First-principles data

[r²SCAN shifted to the HSE06 gap] monoclinic Sr2Ag3US6 in C2/m, No. 12: calculated blueshift of the absorption onset from the bandgap = 0.11 eV, direct-transition absorption onset at α = 10 × 10⁴ cm⁻¹ = 2.41 eV, linear absorption coefficient (direct transitions, 589 nm) = 3.1 per μm, η_max of an ideal 0.5 μm thick solar cell (direct transitions only) = 20.8 %